{"formula": "trigonal CaLi2O2", "sg": "P-3m1, no. 164", "case": "compare: mixture", "xc": "BEEF-vdW against the same mixture relaxed again", "energy in BEEF-vdW above the mixture of its competing phases [meV per atom]": 25}